[r2SCAN meta-GGA] BaSr2Sn6 in P6/mmm: product of resistivity and electron mean free path along the least favourable axis = 31.7 ×10⁻¹⁶ Ω m²
[r2SCAN meta-GGA] SrMg2Ga4 in Immm: product of resistivity and electron mean free path along the least favourable axis = 23.1 ×10⁻¹⁶ Ω m²
[r2SCAN meta-GGA] Am3SbO3 in C2/m: product of resistivity and electron mean free path along the least favourable axis = 94.6 ×10⁻¹⁶ Ω m², charge-current spin polarization Pj = -55 %
[r2SCAN meta-GGA] ZrNi4Ga2Al in R-3m: product of resistivity and electron mean free path along the least favourable axis = 11.4 ×10⁻¹⁶ Ω m²
[r2SCAN meta-GGA] LaYCuZn in P4mm: product of resistivity and electron mean free path along the least favourable axis = 18.5 ×10⁻¹⁶ Ω m², charge-current spin polarization Pj = -7 %
[r2SCAN meta-GGA] LaPt2GaAl in I-4m2: product of resistivity and electron mean free path along the least favourable axis = 22.4 ×10⁻¹⁶ Ω m²
[r2SCAN meta-GGA] BaLaNi2As2 in P-3m1: product of resistivity and electron mean free path along the least favourable axis = 371 ×10⁻¹⁶ Ω m²
[r2SCAN meta-GGA] Ce5Ge3C in Pm: product of resistivity and electron mean free path along the least favourable axis = 143 ×10⁻¹⁶ Ω m², charge-current spin polarization Pj = 30 %
[r2SCAN+rVV10] La6AuSe5 in C2/m: product of resistivity and electron mean free path along the least favourable axis = 44.4 ×10⁻¹⁶ Ω m²
[r2SCAN meta-GGA] Ca2NiZn3Ga4 in P-4m2: product of resistivity and electron mean free path along the least favourable axis = 19.3 ×10⁻¹⁶ Ω m²
[r2SCAN meta-GGA] Y3CoNi in C2/m: product of resistivity and electron mean free path along the least favourable axis = 62.1 ×10⁻¹⁶ Ω m²
[r2SCAN meta-GGA] YPt6Cu in P4/mmm: product of resistivity and electron mean free path along the least favourable axis = 9.20 ×10⁻¹⁶ Ω m²
[r2SCAN meta-GGA] Ni6RhPd in P4/mmm: product of resistivity and electron mean free path along the least favourable axis = 7.93 ×10⁻¹⁶ Ω m², charge-current spin polarization Pj = 39 %
[r2SCAN meta-GGA] Gd3NiPdAgIn3 in P-6: product of resistivity and electron mean free path along the least favourable axis = 28.4 ×10⁻¹⁶ Ω m², charge-current spin polarization Pj = -10 %
[r2SCAN meta-GGA] ScWRu2 in P4/mmm: product of resistivity and electron mean free path along the least favourable axis = 23.7 ×10⁻¹⁶ Ω m²
[r2SCAN meta-GGA] SrMg3Zn2 in C2/m: product of resistivity and electron mean free path along the least favourable axis = 19.5 ×10⁻¹⁶ Ω m²
[r2SCAN meta-GGA] Ca2MgPd4Sb3 in P-4m2: product of resistivity and electron mean free path along the least favourable axis = 21.2 ×10⁻¹⁶ Ω m²
[r2SCAN+rVV10] Ca2Sc2Sb2P in I4/mmm: product of resistivity and electron mean free path along the least favourable axis = 134 ×10⁻¹⁶ Ω m²
[r2SCAN meta-GGA] LaCuAg2 in C2/c: product of resistivity and electron mean free path along the least favourable axis = 23.1 ×10⁻¹⁶ Ω m²
[r2SCAN meta-GGA] Sc3Ir2Zn in Cmmm: product of resistivity and electron mean free path along the least favourable axis = 19.1 ×10⁻¹⁶ Ω m²
[r2SCAN meta-GGA] Na2Cr3Te2Se4 in C2/m: product of resistivity and electron mean free path along the least favourable axis = 442 ×10⁻¹⁶ Ω m², charge-current spin polarization Pj = 24 %
[r2SCAN meta-GGA] ordered Sr1.5Ca0.5Ga in Immm: product of resistivity and electron mean free path along the least favourable axis = 242 ×10⁻¹⁶ Ω m², charge-current spin polarization Pj = 24 %
[r2SCAN meta-GGA] Cr3Fe in P2/m: product of resistivity and electron mean free path along the least favourable axis = 138 ×10⁻¹⁶ Ω m²
[r2SCAN meta-GGA] Er2ReB6 in Pbam: product of resistivity and electron mean free path along the least favourable axis = 112 ×10⁻¹⁶ Ω m²